Calculated properties

half-Heusler BiNiYb by r2SCAN+rVV10 → net moment 0.00 μB/formula unit
CdCa3Se4 [Pm-3m, No. 221] by r2SCAN+rVV10 → net moment 0.00 μB/formula unit
manganese selenide (MnSe) [P-43m, No. 215] by r²SCAN → net moment 2.5 μB/formula unit
Sc20CsS22 [Pmm2, No. 25] by GGA-PBEsol → net moment 0.00 μB/formula unit